Calculated properties

Compound, Space group, Functional, Formation energy [eV per atom]
YC₈, P6/mmm, r²SCAN+rVV10, -0.07